Compound; Symmetry; Theory; Melting point by a universal potential [K]; Heat of fusion by a universal potential [kJ/mol]; Change of volume on melting by a universal potential [%]
Li15Au4; I-43d; PET-MAD, by thermodynamic integration; 581; 104; 5.1
rhombohedral PdSb2Sc2; R3m, rhombohedral; PET-MAD, by thermodynamic integration; 1696; 144.5; 1.5
hexagonal Sb3SiTi5; P63/mcm, hexagonal; PET-MAD, by thermodynamic integration; 1743; 198.0; 9.3